At the r2SCAN level, MgPd3Au2 (space group Cmmm) shows an absorption cross section per particle volume (C_abs/V) for a small sphere immersed in water, 400 to 700 nm of 21 μm²/μm³ and an absorption cross section per particle volume (C_abs/V) for a small sphere immersed in water, 700 to 1350 nm of 5.8 μm²/μm³.

At the r2SCAN level, NP-LaPtSn shows an absorption cross section per particle volume (C_abs/V) for a small sphere immersed in water, 400 to 700 nm of 16 μm²/μm³ and an absorption cross section per particle volume (C_abs/V) for a small sphere immersed in water, 700 to 1350 nm of 6.8 μm²/μm³.

At the r2SCAN level, ScMgNi2 (space group Fm-3m) shows an absorption cross section per particle volume (C_abs/V) for a small sphere immersed in water, 400 to 700 nm of 23 μm²/μm³ and an absorption cross section per particle volume (C_abs/V) for a small sphere immersed in water, 700 to 1350 nm of 6.6 μm²/μm³.

According to r2SCAN, Pd8AuAl2 (space group C2/m) has an absorption cross section per particle volume (C_abs/V) for a small sphere immersed in water, 400 to 700 nm of 20 μm²/μm³ and an absorption cross section per particle volume (C_abs/V) for a small sphere immersed in water, 700 to 1350 nm of 4.4 μm²/μm³.

At the r2SCAN level, TbNi4As2 (space group P4_2/mnm) shows an absorption cross section per particle volume (C_abs/V) for a small sphere immersed in water, 400 to 700 nm of 20 μm²/μm³ and an absorption cross section per particle volume (C_abs/V) for a small sphere immersed in water, 700 to 1350 nm of 6.6 μm²/μm³.

At the r2SCAN level, Mg3Zr2Ga3 (space group Pmmm) shows an absorption cross section per particle volume (C_abs/V) for a small sphere immersed in water, 400 to 700 nm of 14 μm²/μm³ and an absorption cross section per particle volume (C_abs/V) for a small sphere immersed in water, 700 to 1350 nm of 5.5 μm²/μm³.

At the r2SCAN level, In2Ga7Sn (space group Cmmm) shows an absorption cross section per particle volume (C_abs/V) for a small sphere immersed in water, 400 to 700 nm of 5.0 μm²/μm³ and an absorption cross section per particle volume (C_abs/V) for a small sphere immersed in water, 700 to 1350 nm of 1.4 μm²/μm³.

According to r2SCAN, ErPdAl (space group P-62m) has an absorption cross section per particle volume (C_abs/V) for a small sphere immersed in water, 400 to 700 nm of 19 μm²/μm³ and an absorption cross section per particle volume (C_abs/V) for a small sphere immersed in water, 700 to 1350 nm of 6.9 μm²/μm³.

According to r2SCAN, Hf3Au2In3 (space group P-62m) has an absorption cross section per particle volume (C_abs/V) for a small sphere immersed in water, 400 to 700 nm of 15 μm²/μm³ and an absorption cross section per particle volume (C_abs/V) for a small sphere immersed in water, 700 to 1350 nm of 3.7 μm²/μm³.

According to r2SCAN+rVV10, Ba2LaIn2Bi4 (space group C2/m) has an absorption cross section per particle volume (C_abs/V) for a small sphere immersed in water, 400 to 700 nm of 11 μm²/μm³ and an absorption cross section per particle volume (C_abs/V) for a small sphere immersed in water, 700 to 1350 nm of 4.8 μm²/μm³.

According to r2SCAN, Rh4Zn3Ge (space group P4/mmm) has an absorption cross section per particle volume (C_abs/V) for a small sphere immersed in water, 400 to 700 nm of 16 μm²/μm³ and an absorption cross section per particle volume (C_abs/V) for a small sphere immersed in water, 700 to 1350 nm of 7.4 μm²/μm³.

At the r2SCAN+rVV10 level, La6AgSe5 (space group C2/m) shows an absorption cross section per particle volume (C_abs/V) for a small sphere immersed in water, 400 to 700 nm of 29 μm²/μm³ and an absorption cross section per particle volume (C_abs/V) for a small sphere immersed in water, 700 to 1350 nm of 10 μm²/μm³.

According to r2SCAN, Ca5Au3 (space group I4/mcm) has an absorption cross section per particle volume (C_abs/V) for a small sphere immersed in water, 400 to 700 nm of 57 μm²/μm³ and an absorption cross section per particle volume (C_abs/V) for a small sphere immersed in water, 700 to 1350 nm of 4.9 μm²/μm³.

According to r2SCAN, IrPd4Zn5 (space group P4/mmm) has an absorption cross section per particle volume (C_abs/V) for a small sphere immersed in water, 400 to 700 nm of 23 μm²/μm³ and an absorption cross section per particle volume (C_abs/V) for a small sphere immersed in water, 700 to 1350 nm of 5.5 μm²/μm³.

At the r2SCAN level, Ca2MgPt3 (space group R-3m) shows an absorption cross section per particle volume (C_abs/V) for a small sphere immersed in water, 400 to 700 nm of 20 μm²/μm³ and an absorption cross section per particle volume (C_abs/V) for a small sphere immersed in water, 700 to 1350 nm of 6.0 μm²/μm³.

According to r2SCAN, Ca3Pd4Si2 (space group C2/m) has an absorption cross section per particle volume (C_abs/V) for a small sphere immersed in water, 400 to 700 nm of 27 μm²/μm³ and an absorption cross section per particle volume (C_abs/V) for a small sphere immersed in water, 700 to 1350 nm of 5.7 μm²/μm³.